We ran DFT-LDA on the (100) facet of IrAsTe (Pmn2_1) (5.9 Å thick film) and found that its work function is 5.19 eV.

When the (101) surface of LaNiSb2 (P4/nmm) (no spin) is calculated with r²SCAN+rVV10, the work function is 4.41 eV.

When the (010) facet of NbRu2NiAl2 (Amm2) (8.4 Å thick film) is calculated with r²SCAN, the work function is 4.67 eV.

When the (110) facet of Hf2RhAu3 (P4mm) (9.8 Å thick film) is calculated with r²SCAN, the work function is 4.58 eV.